{"formula": "intermetallic MoCrFe4", "sg": "#216", "xc": "r²SCAN", "imaginary part of the dielectric constant due to interband transitions at 3 eV": 20, "imaginary part of the dielectric constant due to interband transitions at 5 eV": 9.6}
{"formula": "intermetallic VWMo2", "sg": "#123", "xc": "r²SCAN", "DOS(E_F) [per eV per atom]": 0.42}
{"formula": "intermetallic ZrSc5Fe4Cu2", "sg": "#139", "xc": "GGA-PBEsol", "remark": "doubtful: the average over energy may be far from the value at the Fermi level itself, and can even change the other way", "density of states within about 0.4 eV of the Fermi energy [states/eV per atom]": 0.832}
{"formula": "TaRhP", "sg": "P31m", "case": "neutral P vacancy (3-fold site), 27-atom cell", "xc": "HSE", "density of states within about 0.4 eV of the Fermi energy [states/eV per atom]": 0.465}
{"formula": "Al2CS", "sg": "#164", "xc": "optB86b-vdW", "net magnetization [μ_B/atom]": 0.00}
{"formula": "cesium actinium uranium selenide Cs3AcU2Se6", "sg": "#12", "xc": "r²SCAN+rVV10", "effective mass m_n* for electrons 8° away from the a axis [m_e]": 0.36, "m_e*[010] [m_e]": 0.37, "m_e* (8° from c*) [m_e]": 0.61}
{"formula": "CsCdP3O9", "sg": "#62", "case": "Cs-site vacancy, at the chemical potential limit most favorable to the defect", "xc": "r²SCAN with HSE06 band edges", "remark": "further charges may be stable", "defect formation enthalpy with the Fermi energy at midgap [eV]": -0.12}
{"formula": "potassium bismuth chromium selenide K3Bi2CrSe6", "sg": "#12", "xc": "r²SCAN+rVV10", "ΔE_hull [meV/atom]": 35, "cohesive energy (E_coh) [eV per atom]": 3.28, "ρ_calc [g/cm^3]": 5.29, "DFT+SOC formation energy [eV per atom]": -0.911}